hybrid DFT (HSE06) run on TiAuZn (P63/mmc) finished: calculated VBM–CBM gap = 0.00 eV